Computed values

Compound, Space group, Method, Remark, Energy of mixing from NaCl and NaF in the Fm-3m structure [meV/atom]
Na₂ClF, P4/mmm, LDA, doubtful: it includes the strain energy of another functional's geometry, 146.9